Within r²SCAN, CaHfTiPt2 (I-4m2, No. 119) is found to have a resistivity ρ at 300 K of 24 uOhm cm.

YPdZn (P-62m) was studied in r²SCAN, where its resistivity ρ at 300 K equals 56 uOhm cm.

MgTiNi4 (F-43m, No. 216) was studied in GGA-PBEsol, where its resistivity ρ at 300 K equals 33 uOhm cm.

Within r²SCAN, Lu2SiSe (R-3m, No. 166) is found to have a resistivity ρ at 300 K of 28 uOhm cm.

Within r²SCAN, ordered Hf0.5Zr1.5Pd (P4mm, No. 99) is found to have a resistivity ρ at 300 K of 22 uOhm cm.

HfRhIrZn (F-43m, No. 216) was studied in PBEsol+SOC, where its resistivity ρ at 300 K equals 12 uOhm cm.

HfNiAu (I4mm) was studied in PBEsol+SOC, where its resistivity ρ at 300 K equals 14 uOhm cm.

ScMo5 (Cmmm, No. 65) was studied in GGA-PBEsol, where its resistivity ρ at 300 K equals 8 uOhm cm.

Y2NiZnSi2 (Pmm2, No. 25) was studied in r²SCAN, where its resistivity ρ at 300 K equals 30 uOhm cm.

Within r²SCAN, PrPt3B (P4mm, No. 99) is found to have a resistivity ρ at 300 K of 8 uOhm cm.

La3MgO (Pm-3m, No. 221) was studied in r²SCAN, where its resistivity ρ at 300 K equals 26 uOhm cm.

Within r²SCAN, SrIrNiP2 (I-4m2) (on the lattice of CaIrNiP2) is found to have a resistivity ρ at 300 K of 57 uOhm cm.